DFT results

MACE-MPA-0 (machine-learned potential) gives Sr2CaZr3O9 in Pm a bulk modulus of 147 GPa. r²SCAN predicts that GaNbY in #129 has a bulk resistivity times mean free path along the axis where the product is largest of 77.4 ×10⁻¹⁶ Ω m². r²SCAN+rVV10 predicts that Pt(001) on WO2(111) (tugarinovite structure) (remark: this method failed its lab check) has a work of separation of 2.24 J m⁻², a work of adhesion (capped at twice the metal surface energy) of 2.24 J m⁻² and a contact angle (CA) of 96 degrees. r²SCAN+rVV10 gives PdCs$_{2}$I$_{2}$Cl$_{4}$ in #139 (remark: without LO-TO splitting) a top zone-centre optical mode of 336 cm^-1.